formula; symmetry; theory; energy above the convex hull [meV/atom]; cohesive energy (E_coh) [eV per atom]; N(EF) [per eV per atom]; unrenormalized Sommerfeld coefficient γ0 [mJ/(mol K²)]; calculated density [g/cm3]; ΔHf (incl. SOC) [eV per atom]
Sr2YPd4Sb3; P-4m2, No. 115; DFT (r2SCAN); 92; 4.10; 0.57; 13.4; 7.32; -0.921